First-principles data

With r2SCAN meta-GGA, we obtain for Pd₅NiSc₂ (Pbam, no. 55) a Sc 3d electron count per atom (filled states) of 1.8, an occupied Sc 3d band center relative to the Fermi level of -2.66 eV, a Ni 3d electron count per atom (filled states) of 8.8, an occupied Ni 3d band center relative to the Fermi level of -1.42 eV, a Pd 4d electron count per atom (filled states) of 9.3 and an occupied Pd 4d band center relative to the Fermi level of -3.02 eV.